Computed values

* MgRuGa2 [P21/c]: r²SCAN electric field gradient Vzz at Mg -1.55 ×10²¹ V/m², ηQ(Mg) 0.73, Mg quadrupolar coupling constant CQ (absolute value) 7.46 MHz, highest NQR transition frequency for Mg 2.06 MHz, electric field gradient Vzz at Ru -5.29 ×10²¹ V/m², ηQ(Ru) 0.08
* ordered Y3PtTe1.5S0.5 [C2/m]: r2SCAN+rVV10 electric field gradient Vzz at S 1.19 ×10²¹ V/m², ηQ(S) 0.04, S quadrupolar coupling constant CQ (absolute value) 2.00 MHz, highest NQR transition frequency for S 1.00 MHz
* Rb4CuGe2O7 [P-1]: r2SCAN+U electric field gradient Vzz at Cu -5.79 ×10²¹ V/m², ηQ(Cu) 0.22, Cu quadrupolar coupling constant CQ (absolute value) 30.8 MHz, highest NQR transition frequency for Cu 15.5 MHz, electric field gradient Vzz at Ge -10.5 ×10²¹ V/m², ηQ(Ge) 0.63
* La3IrGa3Si2 [P-62m]: r²SCAN electric field gradient Vzz at La -4.87 ×10²¹ V/m², ηQ(La) 0.47, La quadrupolar coupling constant CQ (absolute value) 24.3 MHz, highest NQR transition frequency for La 5.08 MHz, electric field gradient Vzz at Ga -9.55 ×10²¹ V/m², ηQ(Ga) 0.22
* MgAg6Al3 [P21/m]: r²SCAN electric field gradient Vzz at Mg -0.51 ×10²¹ V/m², ηQ(Mg) 0.72, Mg quadrupolar coupling constant CQ (absolute value) 2.46 MHz, highest NQR transition frequency for Mg 0.681 MHz
* TlFe2S3 [P21/m]: r²SCAN electric field gradient Vzz at Tl -3.40 ×10²¹ V/m², ηQ(Tl) 0.64, electric field gradient Vzz at Fe 3.25 ×10²¹ V/m², ηQ(Fe) 0.46
* CsHgPuTe3 [P21/m]: r2SCAN+rVV10 electric field gradient Vzz at Cs -2.78 ×10²¹ V/m², ηQ(Cs) 0.57, Cs quadrupolar coupling constant CQ (absolute value) 0.230 MHz, highest NQR transition frequency for Cs 0.048 MHz
* K3Ce3ThSe8 [R-3m]: r2SCAN+rVV10 electric field gradient Vzz at K -1.01 ×10²¹ V/m², ηQ(K) 0.21, K quadrupolar coupling constant CQ (absolute value) 1.47 MHz, highest NQR transition frequency for K 0.741 MHz, electric field gradient Vzz at Th 12.1 ×10²¹ V/m², ηQ(Th) 0.00
* Sn3P2Se6 [P-3]: r2SCAN+rVV10 electric field gradient Vzz at P -7.80 ×10²¹ V/m², ηQ(P) 0.00, electric field gradient Vzz at Se 34.0 ×10²¹ V/m², ηQ(Se) 0.27
* C2H7FeO8P [P21/c]: r2SCAN+U+rVV10 electric field gradient Vzz at Fe 20.4 ×10²¹ V/m², ηQ(Fe) 0.19, electric field gradient Vzz at P 3.01 ×10²¹ V/m², ηQ(P) 0.86
* BaCaMg2In4 [R-3m]: r²SCAN electric field gradient Vzz at Ba 0.29 ×10²¹ V/m², ηQ(Ba) 0.00, Ba quadrupolar coupling constant CQ (absolute value) 1.65 MHz, highest NQR transition frequency for Ba 0.824 MHz, electric field gradient Vzz at Ca -0.95 ×10²¹ V/m², ηQ(Ca) 0.00
* Nb2GaSb3 [P-4m2]: r²SCAN electric field gradient Vzz at Nb -7.59 ×10²¹ V/m², ηQ(Nb) 0.59, Nb quadrupolar coupling constant CQ (absolute value) 58.7 MHz, highest NQR transition frequency for Nb 9.50 MHz, electric field gradient Vzz at Ga -9.60 ×10²¹ V/m², ηQ(Ga) 0.00